Calculated properties

lanthanum dioxycarbonate in #63 by DFT (r2SCAN) -> volume of the conventional unit cell 461.1 Å³, number of formula units Z 4